Computed values

With r2SCAN+rVV10, we obtain for CoC$_4$ [Pmmm] a density of 4.48 g/cm³, an energy above the lowest-energy combination of other phases of 563 meV per atom, a cohesion energy of 6.60 eV per atom and a DOS at the Fermi level of 0.05 per eV per atom.
Calculations on a (110)-oriented Zn$_2$VO$_4$ surface [Imma] with DFT (r2SCAN) yield an E$_{ad}$ (intact H$_2$, r2SCAN) of -0.13 eV.
Calculations on RbAgSnCl$_6$ [P-31c] with r2SCAN+rVV10 yield a per-atom electron population of the occupied Rb(4p) states of 6.0, a barycentre of the filled part of the Rb 4p band referenced to the valence band edge E$_v$ of -9.54 eV, a per-atom electron population of the occupied Ag(4d) states of 9.9, a barycentre of the filled part of the Ag 4d band referenced to the valence band edge E$_v$ of -1.39 eV, a per-atom electron population of the occupied Sn(5s) states of 1.1 and a barycentre of the filled part of the Sn 5s band referenced to the valence band edge E$_v$ of -8.79 eV.
Calculations on LiCd$_2$GaS$_4$ [I-42m] with DFT (r2SCAN) yield a splitting of the top two valence bands of 0.00 eV.
Calculations on CS$_2$ [R-3c] (pressure: 2 GPa) with HSE06+D3(BJ) yield a wavenumber of the lowest-lying optical phonon at the Brillouin zone centre (negative if imaginary) of 21.27 cm-1.
With DFT (r2SCAN), we obtain for Cu$_2$SnS$_2$ [Pm] (remark: without LO-TO splitting) a top zone-centre optical mode of 310 cm-1.
Calculations on the oxygen vacancy (V$_{\mathrm{O}}$) in BaY$_2$Si$_2$O$_7$F$_2$ [P-1] (2i site at (0.29, 0.55, 0.64)) with r2SCAN with HSE06 band edges (remark: further charges may be stable) yield a FWHM at room temperature of the luminescence from electron capture by a centre of charge +1 of 0.80 eV.
Calculations on NbS [Pm-3m] with SevenNet-0 (machine-learned potential) yield a wavenumber of the lowest-lying optical phonon at the Brillouin zone centre (negative if imaginary) of -118.0 cm-1.